First-principles data

| Compound | Symmetry | Method | Remark | Result |
|---|---|---|---|---|
| vuorelainenite (V₂MnO₄) | - | PBEsol | not the ground state | unit cell volume 594.6 Å³; number of atoms in the cell 56 |
| La2MnCo3As4 | P-4m2 | PBEsol | - | unit cell volume (Z = 1) 165.1 Å³; volume per atom 16.51 Å³ |
| MgSnO₂ | P4mm | PBE+D3(BJ) | - | unit cell volume 68.31 Å³; number of atoms in the cell 4 |
| LiKSi₁₀O₂₁ | P2/c | r2SCAN | - | unit cell volume 882.4 Å³; number of atoms in the cell 66; volume per atom 13.37 Å³ |
| Ni₈B₃C | P422 | PBEsol | - | unit cell volume (12 atoms) 101.3 Å³ |
| VAlLa₃Se₇ | P6₃ | r²SCAN+rVV10 | - | unit cell volume 611.5 Å³; number of formula units Z 2 |
| PbMgSSe | C2/m | GAM | - | unit cell volume 401.3 Å³; number of atoms in the cell 16 |
| Eu₂Sr₂Sb₂O | I4/mmm | r2SCAN | - | unit cell volume (14 atoms) 414.3 Å³; volume per atom 29.59 Å³ |
| SiSe2F5 | C2/m | HSE06+D3(BJ) | - | unit cell volume 250.9 Å³; number of formula units Z 2; volume per atom 15.68 Å³ |
| CaBrCl | P2₁/m | r²SCAN+rVV10 | - | unit cell volume (6 atoms) 181.1 Å³ |
| Cd₄Te₃Se | P4̄3m | vdW-DF-cx | - | unit cell volume 261.2 Å³; number of formula units Z 1 |
| PtLaGe₃ | P2/m | r2SCAN | - | unit cell volume (Z = 2) 210.4 Å³ |
| MgMn₂P₂O₈ | P1̄ | r²SCAN+U | - | unit cell volume (13 atoms) 157.0 Å³ |
| Cu₆AgNi | P2/m | PBEsol | - | unit cell volume (Z = 1) 95.25 Å³ |
| Ba₃SrO₈ | C2/m | r²SCAN+rVV10 | - | unit cell volume 376.6 Å³; number of formula units Z 2; volume per atom 15.69 Å³ |
| TiCo₂Si₂ | I4/mmm | vdW-DF3-opt2 | - | unit cell volume 125.6 Å³; number of atoms in the cell 10; volume per atom 12.56 Å³ |
| Ag₂Ba₆P | P2₁/c | r2SCAN | - | unit cell volume (Z = 2) 860.0 Å³; volume per atom 47.78 Å³ |
| AlIn₃N₄ | Cm | LDA | - | unit cell volume 222.2 Å³; number of formula units Z 2; volume per atom 13.89 Å³ |
| Al₆PdCa | P4/mmm | LAK | - | unit cell volume 155.6 Å³; number of formula units Z 1; volume per atom 19.45 Å³ |
| BiAlO3 | R3m | PBEsol | - | unit cell volume (hexagonal axes, 15 atoms) 165.8 Å³ |
| Ni₂SrSi₂ | I4/mmm | PBE | - | unit cell volume 168.4 Å³; number of atoms in the cell 10 |
| Hf₆CO₂ | P3̄1m | vdW-DF2 | - | unit cell volume (9 atoms) 148.9 Å³ |
| Cd₂Hf | Fd3̄m | PBEsol | - | unit cell volume 484.2 Å³; number of atoms in the cell 24 |
| VGeO₄ | I4̄ | HSE06 | - | unit cell volume (12 atoms) 220.8 Å³ |